## triclinic C18H18CuN8O16 (space group P-1)
r²SCAN+rVV10 results
⟨q_Bader⟩(Cu): 1.30 e
⟨q_Bader⟩(C): 0.44 e
⟨q_Bader⟩(O): -0.67 e
⟨q_Bader⟩(N): -0.06 e
⟨q_Bader⟩(H): 0.10 e

## Ba2CaSn2Sb4 (space group C2/m)
r²SCAN+rVV10 results
unscreened free-electron (Drude) plasma energy: 2.72 eV
lowest bare plasma energy over all polarisations: 1.46 eV
lowest plasmon energy: 11.66 eV
fraction of incident sunlight absorbed by an opaque specimen: 52 %
daylight transmittance of a 10 nm film: 27 %
hyperbolic bandwidth: 0.00 eV

## La2AgAuSn2 (space group P3m1)
r²SCAN results
lanthanum 5d occupation number per atom: 2.1
occupied La 5d band center relative to the Fermi level: -2.71 eV
lanthanum 4f occupation number per atom: 0.2
occupied La 4f band center relative to the Fermi level: -2.08 eV
silver 4d occupation number per atom: 9.7
occupied Ag 4d band center relative to the Fermi level: -5.44 eV

## C12H16N2O2S (space group P-1)
r²SCAN+rVV10 results
nitrogen 2p occupation number per atom: 3.6
centroid of the occupied N 2p PDOS (E_VBM = 0): -4.61 eV
sulfur 3p occupation number per atom: 1.5
centroid of the occupied S 3p PDOS (E_VBM = 0): -7.31 eV

## hexagonal Zr3Co2PtAl3 (space group P-62m), (10-10) slab, 18.0 Å thick film
r²SCAN results
electronic density of states near the Fermi level (within about 0.2 eV): 0.660 states/eV per atom

## orthorhombic SrPdGa2Si (space group Imm2)
r²SCAN results
ωp: 4.89 eV
RMS Fermi velocity: 7.92 ×10⁵ m/s
product of resistivity and mean free path: 16.6 ×10⁻¹⁶ Ω m²
lowest free-carrier plasma energy: 4.65 eV
largest principal value of ωp: 5.05 eV
resistivity–mean free path product along the best axis: 15.4 ×10⁻¹⁶ Ω m²

## monoclinic ordered Hf0.25Zr0.75Se0.25Te1.75 (space group Pm), point defect V_Te× (site 5 of 7), 24-atom supercell, referenced to the pure elements
SCAN+rVV10 results
remark: doubtful: it includes the strain energy of another functional's geometry
formation energy E_f: 3.1 eV

## orthorhombic BaTeSe (space group Imm2)
r²SCAN+rVV10 results
DOS(EF) (with SOC): 0.20 per eV per atom

## rhombohedral antimony arsenide (SbAs) (space group R3m)
r²SCAN+rVV10 results
E_f: 0.0 eV atom⁻¹

## Ba2ScAsS5O (space group I4mm)
vdW-DF2 results
E_f: -1.8 eV atom⁻¹

## CrHfO5 (space group C2221)
r²SCAN+rVV10 results
density: 5.91 g/cm^3
E_hull (compound itself excluded from the hull): 19 meV/atom
atomization energy per atom: 6.13 eV atom⁻¹

## trigonal ytterbium oxyselenide (Yb2O2Se) (space group P-3m1)
r²SCAN results
Vzz at the O nucleus: -1.59 ×10²¹ V/m²
O quadrupolar asymmetry parameter ηQ: 0.00
O NQCC (absolute value): 0.987 MHz
highest NQR transition frequency for O: 0.296 MHz
Vzz at the Se nucleus: 1.91 ×10²¹ V/m²
Se quadrupolar asymmetry parameter ηQ: 0.00